monoclinic Y3SnTe2 in C2/c was studied in r2SCAN+rVV10, where its mean Bader charge (Y) equals 1.68 e, its mean Bader charge (Sn) equals -2.04 e and its mean Bader charge (Te) equals -1.50 e.
Within r2SCAN with HSE06 band edges, a Zn_Ca center in Ca3Zn3Te2O12 garnet (in the growth regime where the defect forms most readily) is found to have a formation energy with Fermi level in mid gap of 0.91 eV.
tetragonal BaMgAgGe2 in I-4m2 was studied in DFT (r2SCAN), where its electron phonon coupling lambda equals 0.25, its three lowest branches share of lambda equals 23 %, its superconducting temperature equals 0.00 K, its superconducting temperature anisotropic equals 0.00 K, its Sommerfeld coefficient with phonon enhancement equals 3.9 mJ/(K² mol of formula units) and its states of both spins at Fermi level equals 0.26 per eV per atom.
Within DFT (r2SCAN), LaRh2Zn9 in I41/amd is found to have an absorption of a small sphere in water (400 to 700 nm) of 18 μm²/μm³ and an absorption of a small sphere in water (700 to 1350 nm) of 4.2 μm²/μm³.
trigonal Li2TiF6 (lithium hexafluorotitanate) in P-31m was studied in HSE06+BSE, where its binding energy of the lowest direct exciton equals 3.311 eV, its energy of the lowest bright exciton equals 4.482 eV and its refractive index at 589 nm with excitons equals 1.669.
tetragonal Ca5Ag4Ga in P4/mmm was studied in DFT (r2SCAN), where its width of hyperbolic range equals 0.00 eV and its mean interband ε2 from 800 to 2500 nm equals 18.
Ti12Sn3Sb in Pmmm was studied in DFT (r2SCAN), where its site moments (Sb) equals -0.05 μB.
hexagonal ScAlCO in P6_3mc was studied in DFT (r2SCAN), where its formation energy equals -1.93 eV/atom.